ZnInHfN₃ (#4)
functional: r2SCAN+rVV10
total magnetic moment: 0.00 μB per formula unit